Task: estimate the r²SCAN+DMFT at 600 K, paramagnetic, with an assumed rate for phonons result for NaLaRh2O6 (space group Pmn21) (double counting: following, bands: r2scan, kelvin: 600) (remark: with mostly assumed scattering).
Answer: DMFT-calculated specific electrical resistance at 600 K 228 uOhm cm

Q: What does r²SCAN+DMFT at 600 K with a fixed double counting, paramagnetic, with an assumed rate for phonons give for tetragonal MnFeSi$_{3}$ (space group P$\bar{4}$c2) (double counting: fixed, bands: r2scan, kelvin: 600)?
A: The DMFT-calculated specific electrical resistance at 600 K is 360 uOhm cm and the DFT+DMFT thermopower S(600 K) is 39 uV/K.